Computed values

BeSe (space group P42/mnm) by hybrid DFT (HSE06) -> unit cell volume (8 atoms) 143.0 Å³, volume per atom 17.87 Å³
Mo2S2SeTe (space group P3m1) by PBE+D3(BJ) -> unit cell volume 116.0 Å³, number of formula units Z 1, volume per atom 19.33 Å³
C$_{18}$H$_{14}$F$_{4}$N$_{2}$O$_{2}$ (space group P$\bar{1}$) by r2SCAN+rVV10 -> unit cell volume 365.6 Å³, number of atoms in the cell 40, volume per atom 9.140 Å³
tantalum ditelluride (TaTe$_{2}$) (space group Pnma) by r2SCAN+D3(BJ) -> unit cell volume 319.0 Å³, number of formula units Z 4, volume per atom 26.58 Å³
BaSrLa$_{4}$Mg$_{2}$O$_{10}$ (space group I422) by r2SCAN+D3(BJ)-ATM -> unit cell volume 541.6 Å³, number of formula units Z 2
zinc-blende GaP (space group F-43m) by SevenNet-l3i5 (machine-learned potential) -> unit cell volume 166.9 Å³, number of atoms in the cell 8
KTiBi (space group P4/nmm) by DFT (PBE) -> unit cell volume (6 atoms) 191.1 Å³
zinc iodide (ZnI$_{2}$) (space group P4$_{2}$/nmc) by r2SCAN+D3(BJ) -> unit cell volume 216.7 Å³, number of formula units Z 2
ZrSn$_{2}$S$_{2}$Te$_{2}$Se$_{2}$ (space group C2/m) by rev-vdW-DF2 -> unit cell volume 498.8 Å³, number of formula units Z 2, volume per atom 27.71 Å³
scandium oxide (Sc$_{2}$O$_{3}$) (space group Pbca) by DFT (r2SCAN) -> unit cell volume 458.9 Å³, number of atoms in the cell 40
strontium orthosilicate (Sr$_{2}$SiO$_{4}$) (space group I4/mmm) by DFT (r2SCAN) -> unit cell volume (Z = 2) 168.7 Å³, volume per atom 12.05 Å³
BaSi2-type strontium digermanide by DFT (r2SCAN) -> unit cell volume 650.6 Å³, number of formula units Z 8
ZrCdIn2 (space group P4/mmm) by DFT (PBEsol) -> unit cell volume 83.83 Å³, number of atoms in the cell 4
Na3Cu3Se2S (space group Cmcm) by r2SCAN+rVV10 -> unit cell volume 675.7 Å³, number of formula units Z 4, volume per atom 18.77 Å³
cesium zirconium iodide (Cs$_{2}$ZrI$_{6}$) (space group P$\bar{3}$m1) by r2SCAN+rVV10 -> unit cell volume 386.8 Å³, number of atoms in the cell 9, volume per atom 42.98 Å³
ordered In$_{0.5}$Ga$_{0.5}$S (space group C2/c) by DFT (PBEsol) -> unit cell volume (16 atoms) 372.4 Å³
Hg₄SSeTe₂ (space group Pm) by MACE-MPA-0 (machine-learned potential) -> unit cell volume 265.1 Å³, number of formula units Z 1
ordered In$_{0.25}$Al$_{0.75}$P$_{0.25}$As$_{0.75}$ (space group P3m1) by PET-MAD-S 1.6 (machine-learned potential) -> unit cell volume 188.9 Å³, number of atoms in the cell 8
Tm2LaCo4Si4 (space group Immm) by DFT (PBE) -> unit cell volume (Z = 2) 367.6 Å³
Pb$_{6}$CdS$_{7}$ (space group I4/mmm) by hybrid DFT (HSE06) -> unit cell volume (Z = 2) 729.2 Å³
Zr$_{3}$S$_{2}$Te$_{4}$ (space group R3) by r2SCAN+D3(BJ) -> unit cell volume (hexagonal axes) 772.7 Å³, number of formula units Z 3
AgGeP (space group R3m) by PET-OMAD-S (machine-learned potential) -> unit cell volume (hexagonal axes) 194.1 Å³, number of formula units Z 3
Ta$_{2}$NbW$_{2}$C$_{5}$ (space group C2/m) by PET-OMAD-S (machine-learned potential) -> unit cell volume (20 atoms) 213.9 Å³
Zr2TiN (space group C2221) by DFT (r2SCAN) -> unit cell volume (16 atoms) 268.6 Å³, volume per atom 16.79 Å³